DFT results

NbSbF10 [P-1], (100) surface by r²SCAN+rVV10 → specific surface energy 0.17 J/m²
BaAg2SnS4(011) [I222] by r²SCAN+rVV10 → specific surface energy 0.57 J/m²